{"formula": "bismuth oxyfluoride (BiOF)", "sg": "P42/m", "xc": "r2SCAN", "net magnetization [μB/atom]": 0.0}
{"formula": "Ce2EuSi2S8", "sg": "Cc", "xc": "r2SCAN", "net magnetization [μB/atom]": 0.7}
{"formula": "FeNiCuGe2", "sg": "Pmma", "xc": "r2SCAN", "net magnetization [μB/atom]": 0.0}
{"formula": "La4NiZn", "sg": "P21/m", "xc": "r2SCAN", "net magnetization [μB/atom]": 0.1}
{"formula": "Nb2Fe3Zn", "sg": "P63/mmc", "xc": "r2SCAN", "net magnetization [μB/atom]": 0.0}
{"formula": "Ta2Bi2O", "sg": "P1", "xc": "r2SCAN+rVV10", "net magnetization [μB/atom]": 0.0}
{"formula": "FeOCl2", "sg": "Immm", "xc": "r2SCAN+U+rVV10", "net magnetization [μB/atom]": 0.0}
{"formula": "Mn4Pt5", "sg": "I4/mmm", "xc": "HSE06", "remark": "not the ground state", "net magnetization [μB/atom]": 2.0}
{"formula": "K2Ag2UTe4", "sg": "C2/m", "xc": "r2SCAN+rVV10", "net magnetization [μB/atom]": 0.0}
{"formula": "CsCd4As3", "sg": "P4/mmm", "xc": "r2SCAN", "net magnetization [μB/atom]": 0.0}
{"formula": "C20H14CuO10", "sg": "P-1", "xc": "r2SCAN+rVV10", "net magnetization [μB/atom]": 0.0}
{"formula": "RuSi2O7", "sg": "P21/m", "xc": "r2SCAN+rVV10", "remark": "the magnetic order is undecided", "net magnetization [μB/atom]": 0.0}
{"formula": "ZrCoRuIn", "sg": "F-43m", "xc": "r2SCAN", "net magnetization [μB/atom]": 0.0}
{"formula": "ZnNi5", "sg": "Cmmm", "case": "under uniaxial strain of +1.5% in the [100] direction", "xc": "PBEsol", "net magnetization [μB/atom]": 0.3}
{"formula": "silicon telluride (Si2Te3)", "sg": "R-3", "xc": "rev-vdW-DF2", "net magnetization [μB/atom]": 0.0}
{"formula": "MnGaIrO6", "sg": "C2/c", "xc": "r2SCAN+U", "net magnetization [μB/atom]": 0.0}
{"formula": "MnFeTe2", "sg": "P-4m2", "xc": "N12-SX", "net magnetization [μB/atom]": 1.2}
{"formula": "Ba3SrSc2Ta2O12", "sg": "P21/m", "xc": "r2SCAN", "net magnetization [μB/atom]": 0.0}
{"formula": "Rb3Na2SiP3", "sg": "Ibam", "xc": "LAK", "net magnetization [μB/atom]": 0.0}
{"formula": "NbV4Ru5", "sg": "P4/mmm", "xc": "r2SCAN", "net magnetization [μB/atom]": 0.0}
{"formula": "K8AlSb4", "sg": "Fd-3m", "xc": "r2SCAN+rVV10", "net magnetization [μB/atom]": 0.1}
{"formula": "KGdS2", "sg": "R-3m", "xc": "r2SCAN+rVV10", "net magnetization [μB/atom]": 0.0}
{"formula": "TiFe7", "sg": "Im-3m", "xc": "r2SCAN", "net magnetization [μB/atom]": 1.9}
{"formula": "FeCl2F6", "sg": "R-3", "case": "external pressure of 3 GPa", "xc": "PBEsol", "net magnetization [μB/atom]": 0.2}